Calculated properties

According to r2SCAN meta-GGA, monoclinic Ag2Ca6P (space group P21/c, #14) has a states at the Fermi level per eV per atom of its element (Ca 3d) of 0.37, a states at the Fermi level per eV per atom of its element (Ag 4d) of 0.015 and a states at the Fermi level per eV per atom of its element (P 3p) of 0.13.
At the r2SCAN meta-GGA level, monoclinic Sn6Au5Ag (space group C2/m, #12) shows a states at the Fermi level per eV per atom of its element (Ag 4d) of 0.054, a states at the Fermi level per eV per atom of its element (Au 5d) of 0.083, a states at the Fermi level per eV per atom of its element (Sn 5s) of 0.074 and a states at the Fermi level per eV per atom of its element (Sn 5p) of 0.50.
According to r2SCAN meta-GGA, Pd8ZnSi2 (space group C2/m) has a states at the Fermi level per eV per atom of its element (Pd 4d) of 0.26, a states at the Fermi level per eV per atom of its element (Zn 3d) of 0.008 and a states at the Fermi level per eV per atom of its element (Si 3p) of 0.38.
According to r2SCAN meta-GGA, orthorhombic Al3GaSc2 (space group Pmm2, #25) has a states at the Fermi level per eV per atom of its element (Sc 3d) of 0.63, a states at the Fermi level per eV per atom of its element (Ga 4s) of 0.024, a states at the Fermi level per eV per atom of its element (Ga 4p) of 0.17 and a states at the Fermi level per eV per atom of its element (Al 3p) of 0.17.
At the r²SCAN+rVV10 level, Ba4Se3Br (space group I4/mmm) shows a states at the Fermi level per eV per atom of its element (Ba 5d) of 0.50, a states at the Fermi level per eV per atom of its element (Se 4p) of 0.030 and a states at the Fermi level per eV per atom of its element (Br 4p) of 0.017.
According to r2SCAN meta-GGA, tetragonal SnNi3La2Ge4 (space group P-4m2, #115) has a states at the Fermi level per eV per atom of its element (Ge 4p) of 0.20.
At the r2SCAN meta-GGA level, cubic RhRuHf2 (space group Fm-3m, #225) shows a states at the Fermi level per eV per atom of its element (Hf 5d) of 0.58, a states at the Fermi level per eV per atom of its element (Ru 4d) of 0.54 and a states at the Fermi level per eV per atom of its element (Rh 4d) of 0.91.
At the r2SCAN meta-GGA level, cubic TaZr7 (space group Fm-3m, #225) shows a states at the Fermi level per eV per atom of its element (Zr 4d) of 1.14 and a states at the Fermi level per eV per atom of its element (Ta 5d) of 1.16.